Computed values

Crystal; Space group; Functional; Remark; Result
Po2Te3; R-3m; r²SCAN+rVV10; -; unit-cell volume (hexagonal axes, 15 atoms) 504.9 Å³
NbVRh2Pt2Zn2; C222; AM05; -; "unit-cell volume (16 atoms) 225.5 Å³; volume per atom 14.09 Å³"
scandium oxide; R-3; DFT (LDA); -; unit-cell volume (hexagonal axes, 30 atoms) 353.8 Å³
Y2Mn3NiSi4; P-4m2; HISS; doubtful; unit-cell volume (10 atoms) 170.1 Å³